Within DFT (r2SCAN), Mn₃Mo (Immm, orthorhombic) (-2.4% (001) biaxial strain) (remark: doubtful) is found to have a net magnetization of 2.0 μB per atom.